DFT results

PET-MAD-S 1.6 (machine-learned potential) predicts that monoclinic PbSi5C2Ge4 (Pm) has a unit-cell volume (12 atoms) of 222.0 Å³. r2SCANh gives monoclinic Ca7PdGa16Se16S16 (P2) a unit-cell volume of 1334 Å³, a number of atoms in the cell of 56 and a volume per atom of 23.83 Å³. PET-OMat-S (machine-learned potential) gives ZnGe (C2/m) a unit-cell volume of 160.7 Å³, a number of atoms in the cell of 8 and a volume per atom of 20.08 Å³. LAK gives α-PbO2-type GeO2 (Pbcn) a unit-cell volume (12 atoms) of 111.3 Å³. r2SCAN gives tetragonal Cs4RbAuO2Te (P4/mmm) a unit-cell volume (Z = 1) of 343.9 Å³. r2SCAN predicts that Na2Ba4Ca3MgB6N12 (Cm) has a unit-cell volume of 854.0 Å³, a number of formula units Z of 2 and a volume per atom of 15.25 Å³. r2SCAN gives tetragonal Gd3O2F4 (I4/mmm) a unit-cell volume (18 atoms) of 232.8 Å³. PET-OMat-S (machine-learned potential) predicts that hexagonal ZrN (P6_3/mmc) has a unit-cell volume of 50.56 Å³ and a number of formula units Z of 2. optB88-vdW gives In2S2Se (I41md) a unit-cell volume (Z = 4) of 623.0 Å³ and a volume per atom of 31.15 Å³. WC gives tetragonal Mn5Fe4Pd (P4/mmm) a unit-cell volume of 115.4 Å³ and a number of formula units Z of 1. PBEsol gives Ga3BP4 (I-42m) a unit-cell volume (32 atoms) of 562.7 Å³. r2SCAN gives tetragonal Sc2MgSb2 (P4/mbm) a unit-cell volume of 235.5 Å³, a number of atoms in the cell of 10 and a volume per atom of 23.55 Å³. MACE-MPA-0 (machine-learned potential) predicts that monoclinic BaSrTi2O6 (Pm) has a unit-cell volume of 128.9 Å³ and a number of atoms in the cell of 10. MACE-MPA-0 (machine-learned potential) gives rhombohedral H4SnNCl3 (R3) a unit-cell volume (hexagonal axes) of 541.9 Å³ and a number of atoms in the cell of 27. r2SCAN+rVV10 predicts that tetragonal ZrOSe (P4/nmm) has a unit-cell volume of 89.28 Å³ and a number of formula units Z of 2. r2SCAN gives Ca2Zr4C3O3 (P21/m) a unit-cell volume (24 atoms) of 314.9 Å³.